Simulation summary

According to GGA-PBE, rutile HfO2 [#136] has a cell volume V of 77.03 Å³ and a number of formula units Z of 2.

At the r²SCAN level, the Ca-La-Pt compound CaLa2Pt [#63] shows a unit cell volume (Z = 4) of 503.5 Å³ and a volume per atom of 31.47 Å³.

According to HSE, Ga8O5(BO4)(BO3)3 [#8] has a conventional cell volume (Z = 2) of 679.2 Å³.

At the r²SCAN level, potassium yttrium hafnium sulfide (KYHfS4) [#63] shows a unit cell volume (Z = 4) of 741.7 Å³.

At the r²SCAN+D3(BJ)-ATM+SOC level, MgYAu2Cd2 [P-3m1] shows a conventional cell volume (Z = 1) of 124.5 Å³.

At the MS1 level, K2YScTe8 [P422] shows a conventional cell volume (Z = 1) of 406.2 Å³ and a volume per atom of 33.85 Å³.

According to r²SCAN, the Ca-Rh-Sn compound CaRh3Sn2 [#191] has a conventional cell volume (6 atoms) of 118.4 Å³.

At the r²SCAN level, the Ba-Pt-In compound BaPt4In6 [#187] shows a cell volume V (Z = 1) of 236.7 Å³.

According to r²SCAN+D3(BJ)-ATM, LiTaO3 [C2/m] has a cell volume of 472.9 Å³ and a number of atoms in the cell of 40.

According to MS2, the La-Ni-Rh compound La4Ni3Rh [#25] has a volume of the conventional unit cell of 178.0 Å³, a number of atoms in the cell of 8 and a volume per atom of 22.25 Å³.

At the r²SCAN level, BaTiGe3O9 [P-6c2] shows a volume of the unit cell (28 atoms) of 411.3 Å³.

At the GGA-PBEsol level, the Mn-Cr-Ru compound Mn3CrRu4 [#229] shows a unit cell volume of 204.3 Å³ and a number of formula units Z of 2.

According to RPBE, FeCoNi2 [Pmm2] has a volume of the unit cell (Z = 3) of 137.2 Å³.

At the GGA-PBEsol level, Cs2TaOBr4Cl [I4mm] shows a unit-cell volume (Z = 2) of 581.6 Å³.

At the optB88-vdW level, palladium selenide (PdSe) [#135] shows a unit cell volume (Z = 24) of 987.8 Å³.

According to GGA-PBE, barium tin sulfide (BaSnS3) [#194] has a cell volume (Z = 2) of 266.0 Å³.

At the r²SCAN level, Pb2PoO3(TeO3) [#4] shows a unit cell volume (20 atoms) of 351.0 Å³.

According to GGA-PBEsol, Ti2GeO6 [C222] has a unit cell volume (18 atoms) of 338.4 Å³ and a volume per atom of 18.80 Å³.

According to Stillinger-Weber (force field), Hg3S2Se [P3m1] has a volume of the conventional unit cell (Z = 2) of 312.9 Å³.

At the r²SCAN level, the Ta-Ru-Cd compound Ta2Ru3Cd2 [#139] shows a volume of the unit cell of 234.5 Å³, a number of atoms in the cell of 14 and a volume per atom of 16.75 Å³.

At the GGA-PBEsol level, the Nb-Ru-Ir compound NbRu2Ir [#123] shows a unit cell volume (Z = 1) of 57.52 Å³.

According to r²SCAN+rVV10, the Co-Cu compound Co2Cu7 [#162] has a unit cell volume (9 atoms) of 100.5 Å³.

At the DFT-LDA level, Ge2SeTe [#166] shows a volume of the conventional unit cell (hexagonal axes) of 278.0 Å³ and a number of formula units Z of 3.

At the GGA-PBEsol level, gallium aluminum arsenide (Ga5Al3As8) [#38] shows a unit cell volume of 727.5 Å³ and a number of formula units Z of 2.